DFT results

r²SCAN gives the (110) surface of Ir3InAl2 (space group P4/mmm) (8.4 Å film) an E_surf of 2.02 J/m2.
G0W0+BSE predicts that CaMnF6 (space group R-3m, #166) (constrained to the SrMnF6 lattice) has an electron–hole binding energy of the lowest direct excitonic state of 4.655 eV, an energy of the lowest optically active exciton of 6.054 eV and a n(589 nm) with excitonic effects of 1.560.
LDA predicts that Pd4Cu3Ga (space group Fmmm, #69) has an electronic DOS in a window of about ±0.4 eV centered on the Fermi energy of 0.257 states/eV per atom.
r2SCAN+rVV10 with HSE06 band edges gives the TiS2(0001)/hexagonal MoTe2(0001) interface a band offset VBM(TiS2) − VBM(MoTe2) of -0.250 eV and a band offset CBM(TiS2) − CBM(MoTe2) of -0.845 eV.